Simulation summary

Formula & Symmetry & Theory & Remark & Result \\
\hline
Ga2Zr3N4 & R-3m & PBE & - & net magnetic moment 0.00 μB per formula unit \\
PdTa2O7 & C2221 & r²SCAN+rVV10 & - & magnetic moment per formula unit 0.00 μB \\
Ba4SI3 & P2/c & r2SCAN & - & total spin moment per formula unit 0.00 μB \\
CsNaSn2F6 & P6_3mc & r2SCAN & - & net moment m per formula unit 0.00 μ_B \\
FePt2Mn & Pmmm & vdW-DF-cx & not the ground state & total magnetic moment 7.41 μB per formula unit \\
Mo2VSe6 & C2/m & r²SCAN+rVV10 & another spin order may be lower & total spin moment 0.77 μB per formula unit \\
Ru2Co & P-3m1 & PW91 & other calculations of this phase find no net moment & total spin moment 1.17 μB per formula unit \\
Pt3Se4 & R-3m & vdW-DF-cx & - & net magnetic moment 0.00 μB per formula unit \\
NiRhVS4 & Imma & r2SCAN & - & total spin moment per formula unit 0.22 μB \\
Gd3CuO6 & Ia-3 & r²SCAN+U & - & net moment per formula unit 19.0 μB \\
Ag4ScSn3Te8 & R-3m & r2SCAN & - & net moment m per formula unit 0.00 μ_B \\
Ba2O & Ibam & PBE & - & total magnetic moment 0.00 μB per formula unit \\
RuMnSe4 & Cmmm & r2SCAN & another spin order may be lower & net moment per formula unit 2.96 μB \\
NiFeF5 & C2/c & r2SCAN & another spin order may be lower & magnetic moment per formula unit 3.00 μB \\
Gd4Cr4O11 & P1 & r²SCAN+U & - & net moment 0.00 μB/formula unit \\
thorium oxyfluoride & P6_3/mmc & HSE06 & - & magnetic moment 0.00 μB/formula unit \\
UTc2 & R-3m & r2SCAN & - & total spin moment 1.3 μB/formula unit \\
TiAlAs2 & Pnnm & r²SCAN+rVV10 & the magnetic order is undecided & net moment per formula unit 0.07 μB \\
HfHg & P4/mmm & r2SCAN & - & net moment 0.6 μB/formula unit \\
KRh2Ge2 & I4/mmm & r2SCAN & - & magnetic moment 0.00 μB/formula unit \\
MgMn2NbO6 & P1 & PBEsol & another spin order may be lower & total spin moment per formula unit 1.0 μB \\
SrLaTiTaO4N2 & P1 & r2SCAN & - & net magnetic moment 0.00 μB per formula unit \\
Cu3NbTe2Se2 & Cmm2 & HSE06 & - & magnetic moment 0.00 μB per formula unit \\
CrPb2 & I4/mmm & HSE06 & not the ground state; doubtful: it relaxed to a cell whose proportions differ from the given one's by over 8% & magnetic moment 4.52 μB/formula unit \\
Tl3OBr & P6_3/mmc & r²SCAN+rVV10 & - & total spin moment 0.00 μB per formula unit \\
Mn2GaSi & Cmmm & PBEsol & another spin order may be lower & magnetic moment per formula unit 3.89 μB \\
CsMg4Bi3 & P4/mmm & PBE & - & total spin moment 0.00 μB per formula unit \\
Ti5O8 & P1 & r2SCAN & the magnetic order is undecided & magnetic moment per formula unit 0.09 μB \\
half-Heusler lithium zinc arsenide & F-43m & HSE06 & - & magnetic moment 0.00 μB per formula unit \\
Cs3NiO2 & Pnnm & r²SCAN+rVV10 & the magnetic order is undecided & net moment 0.00 μB/formula unit \\
Mo2TiVO8 & Cmmm & HSE06 & not the ground state & total magnetization 3.0 μB per formula unit \\
Ba4Hf3O10 & I4/mmm & PBE0 & - & net moment 0.00 μB/formula unit \\